DFT results

According to r2SCAN+rVV10, Cs2Pb2Te2Se (space group C2/m) has a volume of the unit cell (14 atoms) of 604.9 Å³ and a volume per atom of 43.21 Å³. At the r2SCAN+rVV10 level, Cs3PdF5 (space group P4/mmm) shows a unit cell volume of 220.6 Å³ and a number of formula units Z of 1. According to vdW-DF3-opt2, arsenic (As) (space group Pm-3m) has a unit-cell volume (1 atom) of 20.00 Å³. According to DFT-PBEsol, InSc3O6 (space group Cm) has a unit cell volume (20 atoms) of 244.3 Å³. At the DFT-PBEsol level, MgSr (space group Pm-3m) shows a volume of the conventional unit cell (2 atoms) of 70.43 Å³ and a volume per atom of 35.21 Å³. At the DFT-r2SCAN level, Sm2Ag2ZnHgGa4 (space group C222) shows a volume of the conventional unit cell of 415.2 Å³, a number of formula units Z of 2 and a volume per atom of 20.76 Å³. At the HSEsol level, BiTh3Se4Br (space group Pm) shows a unit cell volume (Z = 1) of 235.8 Å³. At the r2SCAN+SOC level, Sn3SeTeS (space group C2) (remark: doubtful: the cells may differ in a second way, such as a distortion that only some of them made, so their differences needn't come from the stated change) shows a conventional cell volume of 344.1 Å³ and a number of atoms in the cell of 12. At the DFT-HSE06 level, Au5SiP (space group P4/mmm) shows a volume of the unit cell (Z = 1) of 124.1 Å³. According to DFT-PBE, PdNiZn2 (space group Pmmm) has a unit cell volume of 53.13 Å³ and a number of formula units Z of 1. At the DFT-PBEsol level, MnFeCu2Te4 (space group P-42m) (remark: not the ground state) shows a cell volume (8 atoms) of 181.4 Å³ and a volume per atom of 22.67 Å³. At the DFT-r2SCAN level, Ta2Ga (space group P42/mnm) shows a unit cell volume of 501.6 Å³ and a number of formula units Z of 10.